Calculated properties

BaAu$_2$Zn in Pnma / r²SCAN / volume-normalised absorption cross-section of a small spherical particle in water over 400–700 nm 22 μm²/μm³ / volume-normalised absorption cross-section of a small spherical particle in water over 700–1350 nm 6.2 μm²/μm³
VSe4Br in C2/c / r2SCAN+rVV10 shifted to the HSE06 gap / calculated onset energy in excess of the band gap E$_g$ 0.09 eV / direct optical absorption onset E$_{onset}$ at 10 μm⁻¹ 0.69 eV / direct optical absorption coefficient α at λ = 589 nm 15 per μm / ideal solar cell efficiency η (thickness L = 0.5 μm, direct absorption) 14.2 %
ordered Pd$_2$Ge$_{0.5}$Si$_{0.5}$ in P4/mmm / GGA-PBEsol / formation energy from the elements -0.6 eV per atom
AgReO4 in I41/a / r²SCAN / mean atoms-in-molecules (AIM) charge on Ag 0.85 e / mean atoms-in-molecules (AIM) charge on Re 2.94 e / mean atoms-in-molecules (AIM) charge on O -0.95 e
Ti$_6$Ni$_7$Ga$_{16}$ in Fm$\bar{3}$m / r²SCAN / electron-phonon resistivity at 300 K 87 μΩ cm
Sr$_2$Nb$_3$Ru$_8$Sn$_5$ in I4/mmm / r2SCAN+rVV10 / bulk modulus B 106 GPa
NaLiY$_2$F$_8$ in Cmcm, valence-band holes / r2SCAN + SOC (remark: The holes are so heavy that they may hop rather than move in bands, which the calculation assumes) / maximum power factor per unit relaxation time (PF/τ) at room temperature 9.9 ×10¹⁰ W/(m K² s) / maximum power factor per unit relaxation time (PF/τ) at 600 K 13 ×10¹⁰ W/(m K² s) / maximum power factor per unit relaxation time (PF/τ) at 900 K 13 ×10¹⁰ W/(m K² s)
Sn$_6$STe$_5$ in P$\bar{3}$m1 / r2SCAN+rVV10+SOC / V/N 30 Å^3/atom
LaPtGeSi in Cmcm, spin-unpolarized / r²SCAN / formation energy from the elements -1.0 eV per atom
ordered GeS$_{0.25}$Se$_{0.75}$ in R$\bar{3}$m / r²SCAN / lowest optical phonon frequency at Γ (imaginary shown as negative) -124.4 1/cm
CsCmS$_4$ in P4/nbm / r2SCAN+rVV10 / VB1–VB2 splitting in the spin channel of the VBM 0.61 eV
Mg$_6$Ga$_5$Sn in Immm / r²SCAN / single-crystal elastic constant C44 18.2 GPa / single-crystal elastic constant C55 26.2 GPa / single-crystal elastic constant C66 19.6 GPa
CuSiO$_3$ in Pmma / GGA-PBEsol (remark: not the ground state) / maximum atom-resolved spin moment 0.686 μB
MoNi in Pmma, [001], [100] shear strain component = +6.75% / HSE06 / lowest optical phonon frequency at Γ (imaginary shown as negative) 42.80 1/cm
La$_2$Ag$_3$Ga in Imm2 / r²SCAN / CIELAB lightness 80 / a* (CIELAB colour) -3 / b* 8 / CIELAB chroma C* 9
Bi$_2$CuZrS$_5$ in Cmc2$_1$ / r2SCAN+rVV10 / principal component of the electric field gradient at the copper site 4.35 ×10²¹ V/m² / Cu quadrupolar asymmetry parameter η$_Q$ 0.24 / magnitude of e²qQ/h at the Cu site 23.1 MHz / highest nuclear quadrupole resonance frequency of copper 11.7 MHz / principal component of the electric field gradient at the zirconium site 1.62 ×10²¹ V/m² / Zr quadrupolar asymmetry parameter η$_Q$ 0.49
CsLiTl2Cl8 in R32 / r2SCAN + SOC / spin-orbit-induced spin splitting in the valence band 11 meV / VB spin-splitting coefficient α 0.10 eV Å / SOC-induced conduction-band spin splitting 0.00 meV
Y$_2$NiSi$_2$ in C2/m / vdW-DF3-opt2 / electronic density of states near the Fermi level (within about 0.2 eV) 0.803 states/eV per atom
Ca2Pd4GeSi3 in P-4m2 / r²SCAN / interband imaginary permittivity ε″ at 3 eV 4.1 / interband imaginary permittivity ε″ at 5 eV 6.4
CaRhSn in Pnma / r²SCAN / 4d orbital population per Rh atom (occupied states) 8.7 / occupied Rh 4d band center relative to the Fermi level -2.07 eV / 5s orbital population per Sn atom (occupied states) 1.5 / occupied Sn 5s band center relative to the Fermi level -7.69 eV / 5p orbital population per Sn atom (occupied states) 3.0 / occupied Sn 5p band center relative to the Fermi level -2.78 eV
BeGeN2 in Pna21, interstitial N, in equilibrium with the phases into which the crystal would decompose / r2SCAN with HSE06 band edges / formation energy in the -3 charge state with the Fermi level at the valence band maximum 18.44 eV
GaSc$_2$BP$_4$ in Pm / r²SCAN / average nearest-neighbor distance at the 4-coordinate Sc site 2.664 Å
Fe7Al in C2/m, (11-1) surface / r²SCAN / E$_{vac}$ − E$_F$ 4.1 eV
Y$_3$LiAl$_2$ in P4/mmm / HSE06 / modulus of rigidity (Hill average) 35.85 GPa / Hill Young's modulus E$_H$ 86.24 GPa / elastic stiffness c11 80.84 GPa / elastic stiffness c12 31.70 GPa / elastic stiffness c13 35.93 GPa / elastic stiffness c33 67.40 GPa